Computed values

| compound | space group | method | result |
|---|---|---|---|
| CdBe7S5Se3 | P3m1 | GAM | ΔHf -0.33 eV/atom |
| Y3Mg3Au2Ga | P-62m | DFT-r2SCAN | absorption cross section per particle volume (C_abs/V) for a small sphere immersed in water, 400 to 700 nm 20 μm²/μm³; absorption cross section per particle volume (C_abs/V) for a small sphere immersed in water, 700 to 1350 nm 5.0 μm²/μm³ |
| Tl4Dy3ErS8 | R-3m | r2SCAN+rVV10 | hole effective mass in the ab plane 0.61 m_e; hole effective mass along [001] 0.20 m_e |
| ordered Sc0.25Ga0.25Al0.5N | Pm | DFT-PBEsol | compression modulus 178 GPa |